trigonal lanthanum beryllium silicide (LaBeSi2) [P-3m1, no. 164] by r²SCAN -> theoretical band gap 0.00 eV
tetragonal strontium hafnium ruthenium oxide (Sr3HfRuO7) [I4mm, no. 107] by HSE -> theoretical band gap 0.00 eV